Simulation summary

formula  space group  functional  result  experimental value
LaTiO3Br  C2/m, #12  r2SCAN meta-GGA  energy above hull 23 meV/atom; cohesive energy 6.37 eV/atom; density 4.96 g/cm³  -
ZnCrPuO6  P-31c, #163  r²SCAN+U  energy above hull 251 meV/atom; density 7.41 g/cm³  -
Rb3LaCe2S6  C2/m, #12  r²SCAN+rVV10  energy above hull 0.0 meV/atom; cohesive energy 4.97 eV/atom; density 4.02 g/cm³  -
RbNb3VCl11  Pnma  r²SCAN+U  energy above hull 0.0 meV/atom; density 3.46 g/cm³  -
KTl2I3  Immm  r²SCAN+rVV10  energy above hull 15 meV/atom; cohesive energy 2.70 eV/atom; density 5.41 g/cm³; formation energy with spin-orbit coupling -0.970 eV/atom  -
LaBiCu2O2S2  P4mm  r2SCAN meta-GGA  energy above hull 2 meV/atom; cohesive energy 4.71 eV/atom; density 7.18 g/cm³; formation energy with spin-orbit coupling -1.457 eV/atom  -
SrAs2O4  C2/m  r²SCAN+rVV10  energy above hull 65 meV/atom; cohesive energy 4.73 eV/atom; density 4.20 g/cm³  -
KInAs  C2/m, #12  r²SCAN+rVV10  energy above hull 0.0 meV/atom; cohesive energy 2.78 eV/atom; density 4.15 g/cm³  -
Rb3FeF6  Fm-3m  r²SCAN+U  energy above hull 18 meV/atom; density 3.76 g/cm³  -
Cs2Rb2HgP2  R-3m, #166  r²SCAN+rVV10  energy above hull 10 meV/atom; cohesive energy 2.05 eV/atom; density 4.01 g/cm³; formation energy with spin-orbit coupling -0.485 eV/atom  -
LiTlSnS2  C2/m, #12  r²SCAN+rVV10  energy above hull 59 meV/atom; cohesive energy 3.45 eV/atom; density 5.35 g/cm³; formation energy with spin-orbit coupling -0.702 eV/atom  -
VOF  Ama2, #40  r²SCAN+U  energy above hull 8 meV/atom; density 4.33 g/cm³  VOF (rutile, P42/mnm): density = 4.41 g/cm³ (X-ray density, X-ray cell)
KRuTeO6  P312, #149  r2SCAN meta-GGA  energy above hull 0.0 meV/atom; cohesive energy 4.23 eV/atom; density 4.33 g/cm³; formation energy with spin-orbit coupling -1.280 eV/atom  -
La2Si3O9  P63/m  r2SCAN meta-GGA  energy above hull 43 meV/atom; cohesive energy 6.73 eV/atom; density 4.15 g/cm³  -
Ba2CePuO6  P2_1/c, #14  r²SCAN+U  energy above hull 0.0 meV/atom; density 7.36 g/cm³  -
Cs4LaCe3Se8  R-3m, #166  r²SCAN+rVV10  energy above hull 0.0 meV/atom; cohesive energy 4.67 eV/atom; density 5.09 g/cm³  -